First-principles data

[r2SCAN+rVV10] orthorhombic CuInZrTe3 [No. 63]: Pugh's ductility index (B/G) = 1.80, longitudinal speed of sound = 3.06 km/s, transverse sound velocity = 1.73 km/s, v_m = 1.92 km/s, Debye temperature = 191 K, minimum lattice thermal conductivity κ_min = 0.40 W/m·K
[r2SCAN] orthorhombic ordered SrIn0.75Al0.25 [No. 25] (remark: metallic, and in good metals electrons carry most of the heat): Pugh's ductility index (B/G) = 1.48, longitudinal speed of sound = 3.56 km/s, transverse sound velocity = 2.13 km/s, v_m = 2.35 km/s, Debye temperature = 214 K, minimum lattice thermal conductivity κ_min = 0.41 W/m·K